DFT results

paratellurite (TeO2), Nb_Te by DD-RSH-CAM → reorganisation energy λ for hole capture by a centre of charge 0 1.41 eV, average phonon energy for hole capture in charge state 0 74 meV, lower bound on the Huang–Rhys factor S for hole capture in charge state 0 18.9, classical hole capture barrier (q = 0) 0.55 eV, luminescence peak if a centre of charge 0 captures a hole radiatively 1.76 eV